Simulation summary

compound, theory, normal stiffness [GPa/nm], tangential stiffness [GPa/nm], vdW gap between facing atomic planes [angstrom]
bilayer YTe3, r2SCAN+rVV10, 53.3, 14.5, 3.733